LuMg2MnH8 in P-3m1, No. 164 by DFT-r2SCAN => formation energy per atom -0.4 eV per atom
TaRuCu2 in I4/mmm by PET-MAD-S 1.6 (machine-learned potential) => formation energy per atom -0.1 eV per atom